1. Au5GeBi (#123): DFT (r2SCAN) field gradient Vzz (Ge) 3.58 ×10²¹ V/m², field gradient's asymmetry (Ge) 0.00, quadrupole coupling size (Ge) 17.0 MHz, highest NQR line (Ge) 2.83 MHz, field gradient Vzz (Bi) 11.8 ×10²¹ V/m², field gradient's asymmetry (Bi) 0.00
2. RbFeSe2 (#15): r²SCAN+rVV10 field gradient Vzz (Se) -10.8 ×10²¹ V/m², field gradient's asymmetry (Se) 0.37
3. SrCa2MgPd (#123): DFT (r2SCAN) field gradient Vzz (Sr) -0.94 ×10²¹ V/m², field gradient's asymmetry (Sr) 0.00, quadrupole coupling size (Sr) 6.93 MHz, highest NQR line (Sr) 1.16 MHz, field gradient Vzz (Ca) -3.90 ×10²¹ V/m², field gradient's asymmetry (Ca) 0.09
4. Nb5Ge2As (#140): DFT (r2SCAN) field gradient Vzz (Ge) 7.72 ×10²¹ V/m², field gradient's asymmetry (Ge) 0.53, quadrupole coupling size (Ge) 36.6 MHz, highest NQR line (Ge) 5.96 MHz, field gradient Vzz (As) 6.26 ×10²¹ V/m², field gradient's asymmetry (As) 0.00
5. CsKSiSe2S (#12): r²SCAN+rVV10 field gradient Vzz (Cs) 4.64 ×10²¹ V/m², field gradient's asymmetry (Cs) 0.92, quadrupole coupling size (Cs) 0.385 MHz, highest NQR line (Cs) 0.075 MHz, field gradient Vzz (K) 0.83 ×10²¹ V/m², field gradient's asymmetry (K) 0.43
6. ScRuB2 (#62): DFT (r2SCAN) field gradient Vzz (Sc) 1.44 ×10²¹ V/m², field gradient's asymmetry (Sc) 0.87, quadrupole coupling size (Sc) 7.65 MHz, highest NQR line (Sc) 1.50 MHz, field gradient Vzz (Ru) 5.94 ×10²¹ V/m², field gradient's asymmetry (Ru) 0.68
7. LaNiCuGa (#160): DFT (r2SCAN) field gradient Vzz (Ga) 9.70 ×10²¹ V/m², field gradient's asymmetry (Ga) 0.00, quadrupole coupling size (Ga) 40.1 MHz, highest NQR line (Ga) 20.1 MHz
8. ZrZn3 (P63/mmc): DFT (r2SCAN) field gradient Vzz (Zr) 4.73 ×10²¹ V/m², field gradient's asymmetry (Zr) 0.00, quadrupole coupling size (Zr) 20.1 MHz, highest NQR line (Zr) 6.04 MHz, field gradient Vzz (Zn) 4.46 ×10²¹ V/m², field gradient's asymmetry (Zn) 0.68
9. CaFe2Ge2 (#12): DFT (r2SCAN) field gradient Vzz (Ca) -0.96 ×10²¹ V/m², field gradient's asymmetry (Ca) 0.19, quadrupole coupling size (Ca) 0.946 MHz, highest NQR line (Ca) 0.202 MHz, field gradient Vzz (Fe) -1.01 ×10²¹ V/m², field gradient's asymmetry (Fe) 0.32
10. VCr4Ir5 (#123): DFT (r2SCAN) field gradient Vzz (V) 0.48 ×10²¹ V/m², field gradient's asymmetry (V) 0.00, quadrupole coupling size (V) 0.609 MHz, highest NQR line (V) 0.131 MHz
11. Ca2Pd4InSn3 (#115): DFT (r2SCAN) field gradient Vzz (Ca) 0.71 ×10²¹ V/m², field gradient's asymmetry (Ca) 0.33, quadrupole coupling size (Ca) 0.703 MHz, highest NQR line (Ca) 0.149 MHz, field gradient Vzz (In) -4.44 ×10²¹ V/m², field gradient's asymmetry (In) 0.00
12. orthorhombic CuGeO3 (Pmma): r²SCAN+U field gradient Vzz (Cu) -13.4 ×10²¹ V/m², field gradient's asymmetry (Cu) 0.16, quadrupole coupling size (Cu) 71.3 MHz, highest NQR line (Cu) 35.8 MHz, field gradient Vzz (Ge) -4.15 ×10²¹ V/m², field gradient's asymmetry (Ge) 0.15